formula	space group	case	method	remark	result
Gd3MgO	Pm-3m	-	r²SCAN	-	net moment 0.00 μB/atom
Mg2Cd3TeS4	I-4m2	F on S's site, site 4f at 0 0.5 0.64	r2SCAN+rVV10 with HSE06 band edges	-	zero phonon line (electron capture at charge 0) 0.95 eV; relaxation energy (electron capture at charge 0) 0.98 eV; mean phonon energy (electron capture at charge 0) 10 meV; lower bound on the Huang Rhys factor (electron capture at charge 0) 100.1; classical barrier to nonradiative capture (electron capture at charge 0) 0.00 eV
MgTe2O5	Pbcn	interstitial H (H_i), at the chemical potential limit most favorable to the defect	r2SCAN with HSE06 band edges	further charges may be stable	formation energy with Fermi level in mid gap 1.12 eV
MgGa2As2Se4	R-3m	-	r2SCAN+rVV10	-	bulk modulus 35 GPa